First-principles data

Compound  Space group  System  Method  Remark  top zone-centre optical mode [cm^-1]
ordered Cd$_{0.25}$Hg$_{0.25}$Zn$_{0.5}$S  I-42m, #121  at the lattice parameters of MgHgZn$_2$S$_4$  GGA-PBEsol  without LO-TO splitting  323